Computed values

Lu8Te (No. 189)
functional: PBE
unit cell volume (Z = 1): 258.5 Å³

GeS2 (No. 137)
functional: PBE
cell volume: 160.5 Å³
number of atoms in the cell: 6

Rb3Co2O5 (No. 1)
functional: r2SCAN+U
volume of the unit cell: 220.8 Å³
number of atoms in the cell: 10
volume per atom: 22.08 Å³

ordered Hf0.5Ti0.5N (No. 10)
functional: PBEsol
volume of the conventional unit cell (12 atoms): 124.9 Å³
volume per atom: 10.41 Å³

Ag2ZnF4 (I4/mmm)
functional: PBEsol
unit cell volume (14 atoms): 191.4 Å³

CsAlTe2 (C2/c)
functional: r2SCAN+rVV10
volume of the unit cell: 640.0 Å³
number of formula units Z: 4
volume per atom: 40.00 Å³

ScAl3C3 (No. 194)
functional: r2SCAN
unit cell volume (14 atoms): 161.7 Å³
volume per atom: 11.55 Å³

Hf2TaSi6 (No. 21)
functional: SevenNet-0 (machine-learned potential)
volume of the conventional unit cell (Z = 2): 279.9 Å³
volume per atom: 15.55 Å³

Sc5MgAl3 (No. 193)
functional: r2SCAN
unit cell volume: 377.3 Å³
number of formula units Z: 2

TiNbSb (No. 129)
functional: r2SCAN
unit-cell volume (6 atoms): 111.9 Å³

HgZnSnSe2S2 (No. 5)
functional: PET-OMAD-S (machine-learned potential)
unit-cell volume (Z = 2): 353.2 Å³
volume per atom: 25.23 Å³

GaAlNSb (Pmm2)
functional: SevenNet-0 (machine-learned potential)
remark: doubtful: it relaxed to a cell whose proportions differ from the given one's by over 8%
unit cell volume (4 atoms): 75.41 Å³

MnNiAl12 (No. 38)
functional: r2SCAN
cell volume: 420.0 Å³
number of formula units Z: 2
volume per atom: 15.00 Å³

ordered Ba0.5Ca0.5TiO3 (No. 123)
functional: PBEsol
volume of the conventional unit cell (10 atoms): 119.6 Å³
volume per atom: 11.96 Å³

MgZn2-type HfAl2
functional: LAK
conventional cell volume: 208.2 Å³
number of atoms in the cell: 12

Mg2CdO3 (Immm)
functional: PBE
unit cell volume: 132.6 Å³
number of formula units Z: 2
volume per atom: 11.05 Å³

DyNiGe (No. 62)
functional: r2SCAN
conventional cell volume (Z = 4): 209.6 Å³

Y3RuCu2 (No. 123)
functional: r2SCAN
volume of the unit cell (Z = 1): 122.5 Å³

A15 V3As (No. 223)
functional: r2SCAN
conventional cell volume (Z = 2): 104.1 Å³

ordered Cd0.125Hg0.5Zn0.375S (No. 160)
functional: Stillinger-Weber (force field)
unit-cell volume (hexagonal axes): 1101 Å³
number of atoms in the cell: 48
volume per atom: 22.95 Å³

Zn4Ag4Bi3Sb (No. 107)
functional: HSE06
remark: doubtful: it relaxed to a cell whose proportions differ from the given one's by over 8%
conventional cell volume: 520.7 Å³
number of formula units Z: 2

NiPdAs (No. 189)
functional: r2SCAN
conventional cell volume: 124.0 Å³
number of atoms in the cell: 9

Li4MnVAs3O12 (No. 1)
functional: r2SCAN
unit cell volume (Z = 2): 509.5 Å³
volume per atom: 12.13 Å³

Cs2CdSnTe4 (I-42m)
functional: r2SCAN
unit-cell volume: 649.3 Å³
number of formula units Z: 2

K2ZnSn2Se6 (No. 130)
functional: HSE06
cell volume (Z = 4): 1395 Å³
volume per atom: 31.70 Å³

InMg (No. 123)
functional: PET-OMat-S (machine-learned potential)
conventional cell volume (Z = 1): 46.97 Å³

ordered Ti2In0.5Al0.5O (No. 187)
functional: PBE
cell volume V (8 atoms): 110.4 Å³
volume per atom: 13.80 Å³

YNiSb (No. 216)
functional: LAK
unit-cell volume (12 atoms): 265.2 Å³

HgZn3O4 (No. 4)
functional: r2SCAN+rVV10
conventional cell volume: 204.0 Å³
number of formula units Z: 2

2H-InAs
functional: GFN1-xTB (tight binding)
unit-cell volume: 112.5 Å³
number of atoms in the cell: 4

Rb6Au2IBr3 (No. 5)
functional: PBEsol
cell volume: 1001 Å³
number of formula units Z: 2

Hf3TiNi4Ga2Bi2 (No. 5)
functional: PBEsol
unit-cell volume: 421.4 Å³
number of formula units Z: 2
volume per atom: 17.56 Å³